ordered BaAgAs₀.₅P₀.₅ in #187, conduction electrons
functional: r2SCAN + spin-orbit coupling
remark: The undoped crystal's own electrons and holes change the coefficient by 10 μV/K or more up to 10¹⁹ per cm³ at 600 K and up to 10¹⁹ at 900 K, and the second set's often at heavier doping and lower temperature too. Those values, of which some even have their sign reversed, hang on the gap, and on giving electrons and holes the same relaxation time. r2SCAN usually makes a gap too narrow. HSE06 gives these bands a gap of 0.74 eV
(S²σ/τ)_max at T = 300 K: 21 ×10¹⁰ W/(m K² s)
(S²σ/τ)_max at T = 600 K: 60 ×10¹⁰ W/(m K² s)
(S²σ/τ)_max at T = 900 K: 97 ×10¹⁰ W/(m K² s)

BaMgBiF in #129, conduction electrons
functional: r2SCAN + spin-orbit coupling
remark: The undoped crystal's own electrons and holes change the coefficient by 10 μV/K or more up to 10¹⁸ per cm³ at 900 K, and the second set's often at heavier doping and lower temperature too. Those values hang on the gap, and on giving electrons and holes the same relaxation time. r2SCAN usually makes a gap too narrow. HSE06 gives these bands a gap of 0.90 eV
(S²σ/τ)_max at T = 300 K: 6.4 ×10¹⁰ W/(m K² s)
(S²σ/τ)_max at T = 600 K: 22 ×10¹⁰ W/(m K² s)
(S²σ/τ)_max at T = 900 K: 42 ×10¹⁰ W/(m K² s)

SnSO₄ in #62, conduction electrons
functional: r2SCAN + spin-orbit coupling
(S²σ/τ)_max at T = 300 K: 9.7 ×10¹⁰ W/(m K² s)
(S²σ/τ)_max at T = 600 K: 28 ×10¹⁰ W/(m K² s)
(S²σ/τ)_max at T = 900 K: 42 ×10¹⁰ W/(m K² s)

monoclinic AlNbO₄, conduction electrons
functional: HSE06 + spin-orbit coupling
(S²σ/τ)_max at T = 300 K: 9.0 ×10¹⁰ W/(m K² s)
(S²σ/τ)_max at T = 600 K: 21 ×10¹⁰ W/(m K² s)
(S²σ/τ)_max at T = 900 K: 32 ×10¹⁰ W/(m K² s)

Tl₂WO₄ in #164, p-type transport
functional: HSE06 + spin-orbit coupling
(S²σ/τ)_max at T = 300 K: 17 ×10¹⁰ W/(m K² s)
(S²σ/τ)_max at T = 600 K: 24 ×10¹⁰ W/(m K² s)
(S²σ/τ)_max at T = 900 K: 24 ×10¹⁰ W/(m K² s)

WO₂F₂ in #63, p-type transport
functional: HSE06 + spin-orbit coupling
(S²σ/τ)_max at T = 300 K: 14 ×10¹⁰ W/(m K² s)
(S²σ/τ)_max at T = 600 K: 28 ×10¹⁰ W/(m K² s)
(S²σ/τ)_max at T = 900 K: 42 ×10¹⁰ W/(m K² s)

Ta₂Ru₃Sn₂ in #160, p-type transport
functional: HSE06 + spin-orbit coupling
(S²σ/τ)_max at T = 300 K: 15 ×10¹⁰ W/(m K² s)
(S²σ/τ)_max at T = 600 K: 36 ×10¹⁰ W/(m K² s)
(S²σ/τ)_max at T = 900 K: 55 ×10¹⁰ W/(m K² s)

AgTiO(AsO₄) in #15, conduction electrons
functional: HSE06 + spin-orbit coupling
maximum power factor per unit relaxation time (PF/τ) for Seebeck magnitudes ≥ 100 μV/K at 300 K: 10 ×10¹⁰ W/(m K² s)

alpha-Ge₃N₄, conduction electrons
functional: r2SCAN + spin-orbit coupling
(S²σ/τ)_max at T = 300 K: 2.1 ×10¹⁰ W/(m K² s)
(S²σ/τ)_max at T = 600 K: 5.7 ×10¹⁰ W/(m K² s)
(S²σ/τ)_max at T = 900 K: 10 ×10¹⁰ W/(m K² s)

NbOCl3 in P-421m, electrons
functional: r2SCAN + spin-orbit coupling
remark: The electrons are so heavy that they may hop rather than move in bands, which the calculation assumes
(S²σ/τ)_max at T = 300 K: 4.9 ×10¹⁰ W/(m K² s)
(S²σ/τ)_max at T = 600 K: 8.3 ×10¹⁰ W/(m K² s)
(S²σ/τ)_max at T = 900 K: 12 ×10¹⁰ W/(m K² s)

Ba2Ca2Bi2Se in I4/mmm, electrons
functional: HSE06 + spin-orbit coupling
maximum power factor per unit relaxation time (PF/τ) for Seebeck magnitudes ≥ 100 μV/K at 900 K: 13 ×10¹⁰ W/(m K² s)

IrSiTe in #14, p-type transport
functional: r2SCAN + spin-orbit coupling
remark: The undoped crystal's own electrons and holes change the coefficient by 10 μV/K or more up to 10¹⁸ per cm³ at 900 K, and the second set's often at heavier doping and lower temperature too. Those values hang on the gap, and on giving electrons and holes the same relaxation time. r2SCAN usually makes a gap too narrow. HSE06 gives these bands a gap of 1.51 eV
(S²σ/τ)_max at T = 300 K: 26 ×10¹⁰ W/(m K² s)
(S²σ/τ)_max at T = 600 K: 60 ×10¹⁰ W/(m K² s)
(S²σ/τ)_max at T = 900 K: 83 ×10¹⁰ W/(m K² s)

ordered Mg₀.₅Cd₀.₅GeAs₂ in #82, p-type transport
functional: r2SCAN + spin-orbit coupling
remark: The undoped crystal's own electrons and holes change the coefficient by 10 μV/K or more up to 10¹⁸ per cm³ at 900 K, and the second set's often at heavier doping and lower temperature too. Those values hang on the gap, and on giving electrons and holes the same relaxation time. r2SCAN usually makes a gap too narrow. HSE06 gives these bands a gap of 1.10 eV
maximum power factor per unit relaxation time (PF/τ) for Seebeck magnitudes ≥ 100 μV/K at 300 K: 7.8 ×10¹⁰ W/(m K² s)
maximum power factor per unit relaxation time (PF/τ) for Seebeck magnitudes ≥ 100 μV/K at 600 K: 29 ×10¹⁰ W/(m K² s)

Cu₉SbAs₂S₁₂ in #121, p-type transport
functional: HSE06 + spin-orbit coupling
(S²σ/τ)_max at T = 300 K: 16 ×10¹⁰ W/(m K² s)
(S²σ/τ)_max at T = 600 K: 33 ×10¹⁰ W/(m K² s)
(S²σ/τ)_max at T = 900 K: 54 ×10¹⁰ W/(m K² s)

Ba₂AlSbO₆ in #225, p-type transport
functional: HSE06 + spin-orbit coupling
(S²σ/τ)_max at T = 300 K: 33 ×10¹⁰ W/(m K² s)
(S²σ/τ)_max at T = 600 K: 60 ×10¹⁰ W/(m K² s)
(S²σ/τ)_max at T = 900 K: 76 ×10¹⁰ W/(m K² s)

Ba₂HfO₄ in #139, conduction electrons
functional: r2SCAN + spin-orbit coupling
maximum power factor per unit relaxation time (PF/τ) for Seebeck magnitudes ≥ 100 μV/K at 300 K: 3.2 ×10¹⁰ W/(m K² s)
maximum power factor per unit relaxation time (PF/τ) for Seebeck magnitudes ≥ 100 μV/K at 600 K: 24 ×10¹⁰ W/(m K² s)

VP2 in C2/m, holes
functional: r2SCAN + spin-orbit coupling
remark: The undoped crystal's own electrons and holes change the coefficient by 10 μV/K or more up to 10²¹ per cm³ at 300 K, up to 10²¹ at 600 K and up to 10²¹ at 900 K, and the second set's often at heavier doping and lower temperature too. Those values, of which some even have their sign reversed, hang on the overlap, and on giving electrons and holes the same relaxation time. r2SCAN can close a real gap. HSE06 gives these bands no gap
(S²σ/τ)_max at T = 300 K: 4.3 ×10¹⁰ W/(m K² s)
(S²σ/τ)_max at T = 600 K: 12 ×10¹⁰ W/(m K² s)
(S²σ/τ)_max at T = 900 K: 13 ×10¹⁰ W/(m K² s)

NiPdSi in #189, p-type transport
functional: r2SCAN + spin-orbit coupling
remark: The undoped crystal's own electrons and holes change the coefficient by 10 μV/K or more up to 10²¹ per cm³ at 300 K, up to 10²¹ at 600 K and up to 10²¹ at 900 K, and the second set's often at heavier doping and lower temperature too. Those values hang on the overlap, and on giving electrons and holes the same relaxation time
(S²σ/τ)_max at T = 300 K: 2.7 ×10¹⁰ W/(m K² s)
(S²σ/τ)_max at T = 600 K: 9.3 ×10¹⁰ W/(m K² s)
(S²σ/τ)_max at T = 900 K: 15 ×10¹⁰ W/(m K² s)

BaB₆ in #221, p-type transport
functional: HSE06 + spin-orbit coupling
(S²σ/τ)_max at T = 300 K: 14 ×10¹⁰ W/(m K² s)
(S²σ/τ)_max at T = 600 K: 42 ×10¹⁰ W/(m K² s)
(S²σ/τ)_max at T = 900 K: 75 ×10¹⁰ W/(m K² s)

LiMg(NH₃)₂(BH₄)₃ in #176, conduction electrons
functional: HSE06 + spin-orbit coupling
(S²σ/τ)_max at T = 300 K: 5.5 ×10¹⁰ W/(m K² s)
(S²σ/τ)_max at T = 600 K: 14 ×10¹⁰ W/(m K² s)
(S²σ/τ)_max at T = 900 K: 19 ×10¹⁰ W/(m K² s)

InSb₂S₄F in #12, p-type transport
functional: r2SCAN + spin-orbit coupling
(S²σ/τ)_max at T = 300 K: 8.2 ×10¹⁰ W/(m K² s)
(S²σ/τ)_max at T = 600 K: 16 ×10¹⁰ W/(m K² s)
(S²σ/τ)_max at T = 900 K: 26 ×10¹⁰ W/(m K² s)

Ag₂HgSnTe₃S in #8, p-type transport
functional: r2SCAN + spin-orbit coupling
remark: The undoped crystal's own electrons and holes change the coefficient by 10 μV/K or more up to 10¹⁸ per cm³ at 300 K, up to 10¹⁹ at 600 K and up to 10²⁰ at 900 K, and the second set's often at heavier doping and lower temperature too. Those values, of which some even have their sign reversed, hang on the gap, and on giving electrons and holes the same relaxation time. r2SCAN usually makes a gap too narrow. HSE06 gives these bands a gap of 0.43 eV
(S²σ/τ)_max at T = 300 K: 12 ×10¹⁰ W/(m K² s)
(S²σ/τ)_max at T = 600 K: 33 ×10¹⁰ W/(m K² s)
(S²σ/τ)_max at T = 900 K: 52 ×10¹⁰ W/(m K² s)

Th(NO₃)₂(OH)₂·2H₂O in #15, conduction electrons
functional: r2SCAN + spin-orbit coupling
remark: The electrons are so heavy that they may hop rather than move in bands, which the calculation assumes
(S²σ/τ)_max at T = 300 K: 6.0 ×10¹⁰ W/(m K² s)
(S²σ/τ)_max at T = 600 K: 7.3 ×10¹⁰ W/(m K² s)
(S²σ/τ)_max at T = 900 K: 7.4 ×10¹⁰ W/(m K² s)

GeP₇ in #14, conduction electrons
functional: r2SCAN + spin-orbit coupling
remark: The undoped crystal's own electrons and holes change the coefficient by 10 μV/K or more up to 10¹⁹ per cm³ at 900 K, and the second set's often at heavier doping and lower temperature too. Those values hang on the gap, and on giving electrons and holes the same relaxation time. r2SCAN usually makes a gap too narrow. HSE06 gives these bands a gap of 1.12 eV
(S²σ/τ)_max at T = 300 K: 12 ×10¹⁰ W/(m K² s)
(S²σ/τ)_max at T = 600 K: 28 ×10¹⁰ W/(m K² s)
(S²σ/τ)_max at T = 900 K: 40 ×10¹⁰ W/(m K² s)